{"formula": "Al3AgTl2Si3O12", "sg": "Cc, no. 9", "xc": "r2SCAN", "unit cell volume (84 atoms) [Å³]": 1479}
{"formula": "Mg2Ge3", "sg": "Pnnm, no. 58", "xc": "optB88-vdW", "cell volume V [Å³]": 212.2, "number of formula units Z": 2, "volume per atom [Å³]": 21.22}
{"formula": "NaKCl2", "sg": "R-3m, no. 166", "xc": "r2SCAN+rVV10", "unit cell volume (hexagonal axes) [Å³]": 308.3, "number of formula units Z": 3}
{"formula": "IrSn2O6", "sg": "P21/c, no. 14", "xc": "r2SCAN+rVV10", "volume of the unit cell [Å³]": 826.6, "number of atoms in the cell": 72}
{"formula": "PdCa2", "sg": "P-62m, no. 189", "xc": "PBEsol", "conventional cell volume (9 atoms) [Å³]": 233.4}
{"formula": "BiBr3", "sg": "R-3c", "xc": "r2SCAN+rVV10", "unit cell volume (hexagonal axes) [Å³]": 799.7, "number of atoms in the cell": 24}
{"formula": "SnTl2HgI4", "sg": "C2/m, no. 12", "xc": "HSE06", "unit-cell volume [Å³]": 665.4, "number of formula units Z": 2}
{"formula": "CrB-type YSi", "xc": "PBE", "cell volume [Å³]": 173.6, "number of atoms in the cell": 8}
{"formula": "BaMgP2O7", "sg": "P21/c", "xc": "r2SCAN", "volume of the conventional unit cell (44 atoms) [Å³]": 598.0, "volume per atom [Å³]": 13.59}
{"formula": "Al2O3", "sg": "C2/c, no. 15", "xc": "PBEsol", "cell volume V (20 atoms) [Å³]": 234.0}
{"formula": "P", "sg": "R-3m, no. 166", "xc": "MACE-MPA-0+D3(BJ) (machine-learned potential)", "cell volume (hexagonal axes) [Å³]": 593.1, "number of atoms in the cell": 24, "volume per atom [Å³]": 24.71}
{"formula": "Cu2PtLa", "sg": "R3m, no. 160", "xc": "r2SCAN", "conventional cell volume (hexagonal axes) [Å³]": 233.6, "number of atoms in the cell": 12, "volume per atom [Å³]": 19.47}